According to LAK, Hf₂MgCaP₄ [P4/mmm] has a conventional cell volume (8 atoms) of 157.3 Å³. According to PET-OMat-S (machine-learned potential), CoCr₃ [Pm-3n] has a unit cell volume (8 atoms) of 89.92 Å³. According to r2SCAN meta-GGA, ReTi₂Ge₂ [P4/mbm] has a unit cell volume of 152.2 Å³, a number of formula units Z of 2 and a volume per atom of 15.22 Å³. According to r2SCAN meta-GGA, InCo₄La₇Ge₁₂ [P4/m] has a cell volume (24 atoms) of 504.0 Å³ and a volume per atom of 21.00 Å³. According to DFT (PBEsol), Sn₂GePb₅ [Amm2] has a unit cell volume (16 atoms) of 595.2 Å³. According to r2SCAN+rVV10, TaLi₆KO₆ [R-3m] has a unit cell volume (hexagonal axes) of 414.1 Å³, a number of formula units Z of 3 and a volume per atom of 9.860 Å³. At the DFT (PBE) level, InPd₆Y [P4/mmm] shows a cell volume V of 137.0 Å³ and a number of atoms in the cell of 8. According to DFT (PBEsol), Al₂STe₂ [Imm2] has a unit cell volume (10 atoms) of 284.0 Å³ and a volume per atom of 28.40 Å³. At the HSE06+D3 level, Ag₂GeS₃ [Cmc2₁] shows a volume of the unit cell (24 atoms) of 517.0 Å³. According to r2SCAN meta-GGA, Zr₄AsS₅ [C2/m] has a unit cell volume (Z = 2) of 434.2 Å³. According to r2SCAN meta-GGA, A15 Mo₃Si has a volume of the conventional unit cell (8 atoms) of 116.6 Å³ and a volume per atom of 14.57 Å³. According to r2SCAN+rVV10, CdSb₂O₆ [P-31c] has a unit cell volume (Z = 2) of 210.6 Å³. According to r2SCAN+U, Mn₃Pr₄GeO₁₂ [P-1] has a unit cell volume (20 atoms) of 243.6 Å³ and a volume per atom of 12.18 Å³. According to r2SCAN meta-GGA, Ru₃S₈ [R-3] has a unit cell volume (hexagonal axes, 33 atoms) of 548.5 Å³ and a volume per atom of 16.62 Å³. At the r2SCAN+rVV10 level, CoPSe [Pca2₁] shows a unit cell volume of 172.7 Å³ and a number of atoms in the cell of 12. According to AM05, Ga2SSe2 [C2/m] has a volume of the conventional unit cell (20 atoms) of 441.2 Å³ and a volume per atom of 22.06 Å³. At the DFT (PBEsol) level, InK₄BrCl₄ [Cm] shows a unit cell volume of 629.6 Å³ and a number of formula units Z of 2. At the r2SCAN meta-GGA level, MoAl₇Ag₈F₃₂ [P-1] shows a volume of the unit cell (Z = 1) of 578.4 Å³ and a volume per atom of 12.05 Å³. At the DFT (PBEsol) level, FeRh2In [Fm-3m] shows a unit cell volume of 234.3 Å³ and a number of formula units Z of 4. According to MACE-MPA-0 (machine-learned potential), CuSO₄ [I-4] (remark: doubtful: it relaxed to a cell whose proportions differ from the given one's by over 8%) has a unit cell volume (Z = 2) of 173.0 Å³ and a volume per atom of 14.42 Å³. According to DFT (PBEsol), Pt₃CuRuTa [R3m] has a cell volume (hexagonal axes, 18 atoms) of 269.7 Å³. At the r2SCAN meta-GGA level, Nb₄Ti₂Hf [R-3m] shows a volume of the unit cell (hexagonal axes, 21 atoms) of 385.8 Å³. According to PET-OMat-S (machine-learned potential), Al₂Ga₂PSb₃ [Cm] has a cell volume of 440.6 Å³ and a number of formula units Z of 2. According to DFT (PBEsol), Ga2O3 [Ia-3] has a conventional cell volume (80 atoms) of 803.6 Å³ and a volume per atom of 10.04 Å³. According to revPBE, Pb2SrIrO6 [Fm-3m] has a volume of the unit cell (Z = 4) of 637.3 Å³. According to rev-vdW-DF2, Bi₃SbSe₂Te₄ [Cm] has a unit-cell volume of 643.1 Å³ and a number of atoms in the cell of 20. At the BEEF-vdW level, MnTe2 [P-3m1] shows a unit cell volume (Z = 1) of 82.36 Å³ and a volume per atom of 27.45 Å³. According to PET-OMat-S (machine-learned potential), K4PdP2 [R-3m] has a unit cell volume (hexagonal axes) of 730.5 Å³, a number of atoms in the cell of 21 and a volume per atom of 34.79 Å³. According to optB86b-vdW, Nb₂ScSi [P4/mmm] has a unit cell volume of 68.89 Å³, a number of atoms in the cell of 4 and a volume per atom of 17.22 Å³. According to r2SCAN meta-GGA, Rb₂AsP₂ [Fmmm] has a cell volume V (40 atoms) of 1334 Å³ and a volume per atom of 33.35 Å³. According to r2SCAN+rVV10, C₂₀H₂₄Cl₄N₆Zn₂ [P-1] has a unit-cell volume of 611.0 Å³ and a number of atoms in the cell of 56. According to DFT (PBE), marcasite-type FeSe₂ [Pnnm] has a unit-cell volume (Z = 2) of 100.4 Å³ and a volume per atom of 16.73 Å³.